r2SCAN+rVV10 run on molybdenum difluoride dioxide (Cmcm) finished: Mo a-axis RMS displacement at 298 K = 0.073 angstrom, rms displacement of Mo along the b axis at 298 K = 0.073 angstrom, root mean square atomic displacement (Mo, ∥ c, 298 K) = 0.093 angstrom, O a-axis RMS displacement at 298 K = 0.100 angstrom, rms displacement of O along the b axis at 298 K = 0.104 angstrom, root mean square atomic displacement (O, ∥ c, 298 K) = 0.128 angstrom
HSE06 run on Ni1 Sn2 Y1 Zn1 (I-4m2), using the YZnNiGe2 cell parameters (remark: without LO-TO splitting) finished: highest optical phonon frequency at Γ = 297 cm⁻¹
r2SCAN run on Ag3 La2 Zn2 (Cmcm) finished: calculated band gap = 0.00 eV
r2SCAN+rVV10 run on Bi1 In3 Mg1 (P-1) finished: free-carrier plasma frequency = 5.86 eV, root-mean-square Fermi velocity = 9.43 ×10⁵ m/s, ρλ = 14.2 ×10⁻¹⁶ Ω m², minimum unscreened plasma frequency = 4.64 eV, highest plasma frequency ωp in any direction = 6.50 eV, ρλ product along the best axis = 11.7 ×10⁻¹⁶ Ω m²
r2SCAN with HSE06 band edges run on clinoenstatite (magnesium metasilicate) (P21/c), H interstitial defect finished: (+/−) transition level above the valence band = 4.61 eV, (+/−) transition level below the conduction band = 2.12 eV
PET-MAD-S 1.6 (machine-learned potential) run on Ag1 In1 Se1 Te1 (Cc) finished: B0 = 43 GPa
HSE06 run on rutile titanium dioxide (P42/mnm), Ir dopant on a Ti site finished: (3+/2+) triple donor level above the valence band = 0.26 eV, (3+/2+) triple donor level below the conduction band = 3.14 eV, (2+/+) double donor level above the valence band = 0.88 eV, (2+/+) double donor level below the conduction band = 2.53 eV, (+/0) donor level above the valence band = 1.43 eV, donor ionization energy (+/0) = 1.97 eV
r2SCAN run on Ag1 Cu1 P4 (P-1) finished: B0 = 84 GPa
r2SCAN+rVV10 run on I4/mmm Ba4As2O(001) on R-3m Sb2Te3(0001) finished: work per unit area to separate the interface into two free surfaces = 0.509 J/m2, shortest nearest-neighbor distance across the interface = 3.56 angstrom, interface dipole = -1.42 eV
r2SCAN+rVV10 run on Sr2PtSb2 (C2/m) finished: Sr 4d PDOS at EF (states/eV/Sr atom) = 0.38, Pt 5d PDOS at EF (states/eV/Pt atom) = 0.25, Sb 5s PDOS at EF (states/eV/Sb atom) = 0.030, Sb 5p PDOS at EF (states/eV/Sb atom) = 0.64
r2SCAN run on strontium monosilicide (Immm) finished: bulk modulus −V(∂P/∂V) = 44.6 GPa
r2SCAN + SOC run on Cu2 S3 Zr1 (C2/m) (remark: The undoped crystal's own electrons and holes change the coefficient by 10 μV/K or more up to 10¹⁸ per cm³ at 600 K and up to 10¹⁹ at 900 K, and the second set's often at heavier doping and lower temperature too. Those values, of which some even have their sign reversed, hang on the gap, and on giving electrons and holes the same relaxation time. r2SCAN usually makes a gap too narrow) finished: Seebeck coefficient at zero doping and T = 600 K = -257 μV/K, Seebeck coefficient at zero doping and T = 900 K = -190 μV/K